Computed values

compound  space group  functional  on-site magnetic moment m_Zr [μB]  on-site magnetic moment m_Ni [μB]  on-site magnetic moment m_Rh [μB]  on-site magnetic moment m_Pt [μB]
ZrNiRhPt  Pmmm  r2SCAN meta-GGA  -0.07  0.52  0.20  0.10